Compound	Space group	Method	Result
orthorhombic Sc$_{6}$Rh$_{2}$Sn	Immm, #71	DFT (r2SCAN)	Fermi-level DOS including spin-orbit effects 0.74 per eV per atom
orthorhombic La$_{3}$Au$_{9}$In$_{2}$	Immm, #71	DFT (r2SCAN)	Fermi-level DOS including spin-orbit effects 0.44 per eV per atom
Ba6Pt2Se	R3	DFT (r2SCAN)	Fermi-level DOS including spin-orbit effects 0.75 per eV per atom
Mg2Au3Bi	P4/mmm	DFT (r2SCAN)	Fermi-level DOS including spin-orbit effects 0.38 per eV per atom
tetragonal BiRhIrO$_{6}$	P4$_{2}$nm, #102	DFT (r2SCAN)	Fermi-level DOS including spin-orbit effects 0.34 per eV per atom
tetragonal WSi	P4/nmm, #129	DFT (r2SCAN)	Fermi-level DOS including spin-orbit effects 0.18 per eV per atom; cohesive energy per atom with spin-orbit coupling (SOC) 6.34 eV atom⁻¹
monoclinic Sr$_{3}$TaO$_{6}$	P2$_{1}$/c, #14	DFT (r2SCAN)	Fermi-level DOS including spin-orbit effects 0.36 per eV per atom
orthorhombic ordered CoSb$_{0.5}$As$_{0.5}$	Pmma, #51	DFT (r2SCAN)	Fermi-level DOS including spin-orbit effects 0.48 per eV per atom
tetragonal LaIrPtAl$_{2}$	P4/nmm, #129	DFT (r2SCAN)	Fermi-level DOS including spin-orbit effects 0.54 per eV per atom; cohesive energy per atom with spin-orbit coupling (SOC) 5.62 eV atom⁻¹
La3Bi7	Cmmm	r²SCAN+rVV10	Fermi-level DOS including spin-orbit effects 0.62 per eV per atom
monoclinic TaW$_{3}$	P2/m, #10	DFT (r2SCAN)	Fermi-level DOS including spin-orbit effects 0.34 per eV per atom; cohesive energy per atom with spin-orbit coupling (SOC) 7.66 eV atom⁻¹
orthorhombic TaW$_{4}$Mo$_{3}$	Pmmm, #47	DFT (r2SCAN)	Fermi-level DOS including spin-orbit effects 0.37 per eV per atom
rhombohedral ThTcI	R$\bar{3}$m, #166	r²SCAN+rVV10	Fermi-level DOS including spin-orbit effects 0.63 per eV per atom
orthorhombic MgSb$_{3}$	Pmm2, #25	r²SCAN+rVV10	Fermi-level DOS including spin-orbit effects 0.30 per eV per atom
tetragonal Sc$_{2}$HfGaC	P4/mmm, #123	DFT (r2SCAN)	Fermi-level DOS including spin-orbit effects 0.36 per eV per atom
tetragonal Cu$_{2}$AlGeTe$_{4}$	I$\bar{4}$2m, #121	r²SCAN+rVV10	Fermi-level DOS including spin-orbit effects 0.35 per eV per atom
hexagonal Nb$_{2}$IrGa$_{3}$	P6$_{3}$/mmc, #194	DFT (r2SCAN)	Fermi-level DOS including spin-orbit effects 0.39 per eV per atom
Ba2Bi	Pnma	r²SCAN+rVV10	Fermi-level DOS including spin-orbit effects 0.08 per eV per atom
tetragonal ordered Hf$_{1.5}$Zr$_{0.5}$Cu	P4mm, #99	DFT (r2SCAN)	Fermi-level DOS including spin-orbit effects 0.45 per eV per atom; cohesive energy per atom with spin-orbit coupling (SOC) 5.39 eV atom⁻¹
trigonal ordered Hf$_{0.75}$Ti$_{0.25}$Zn$_{2}$	P3m1, #156	DFT (r2SCAN)	Fermi-level DOS including spin-orbit effects 0.34 per eV per atom; cohesive energy per atom with spin-orbit coupling (SOC) 3.16 eV atom⁻¹
tetragonal BaCuIn$_{2}$Sn	I4mm, #107	DFT (r2SCAN)	Fermi-level DOS including spin-orbit effects 0.35 per eV per atom
rhombohedral AlTeS$_{2}$	R$\bar{3}$m, #166	DFT (r2SCAN)	Fermi-level DOS including spin-orbit effects 0.29 per eV per atom
monoclinic Sr$_{2}$IrGa$_{2}$	C2/m, #12	DFT (r2SCAN)	Fermi-level DOS including spin-orbit effects 0.56 per eV per atom
Sc2Pt3In5	Cmc21	DFT (r2SCAN)	Fermi-level DOS including spin-orbit effects 0.51 per eV per atom
tetragonal Hf$_{4}$GaP	P4/mcc, #124	DFT (r2SCAN)	Fermi-level DOS including spin-orbit effects 0.36 per eV per atom
BaPtGa3	Cmcm	DFT (r2SCAN)	Fermi-level DOS including spin-orbit effects 0.35 per eV per atom
orthorhombic V$_{9}$Ga$_{2}$Sn	Pmmm, #47	DFT (r2SCAN)	Fermi-level DOS including spin-orbit effects 0.87 per eV per atom
orthorhombic Rh$_{2}$Pd$_{2}$Pt	Cmcm, #63	DFT (r2SCAN)	Fermi-level DOS including spin-orbit effects 1.47 per eV per atom
monoclinic ordered Ba$_{2.5}$Sr$_{0.5}$Pt$_{2}$	C2/m, #12	DFT (r2SCAN)	Fermi-level DOS including spin-orbit effects 0.42 per eV per atom
SrRuSn3	I4mm	DFT (r2SCAN)	Fermi-level DOS including spin-orbit effects 0.74 per eV per atom
orthorhombic Sc$_{2}$Rh$_{5}$Ir	Pbam, #55	DFT (r2SCAN)	Fermi-level DOS including spin-orbit effects 0.91 per eV per atom; cohesive energy per atom with spin-orbit coupling (SOC) 5.74 eV atom⁻¹
orthorhombic NbIr	Pmma, #51	DFT (r2SCAN)	Fermi-level DOS including spin-orbit effects 0.80 per eV per atom; cohesive energy per atom with spin-orbit coupling (SOC) 6.95 eV atom⁻¹